Calculated properties

[a dielectric-dependent hybrid+SOC] AgTaxNb1−xO3 (x = 0.25)/YScO3 heterojunction, coherently strained to (001)-oriented SrTiO3 (remark: this method failed a lab check: barrier for electrons): CBM of YScO3 relative to AgTa0.25Nb0.75O3 = 3.523 eV
[r²SCAN] OsSbAs (space group Pmn21): c-axis hole effective mass = 0.94 m_0, effective hole mass parallel to a = 1.0 m_0, hole effective mass along the b axis = 1.1 m_0
[r²SCAN] hexagonal Ta6Th2O19 (space group P6_3/mcm, #193): m_e* = 2.20 m_0
[r2SCAN+U] monoclinic V6Li2O13 (space group C2/m, #12): ρ_calc = 3.75 g/cm3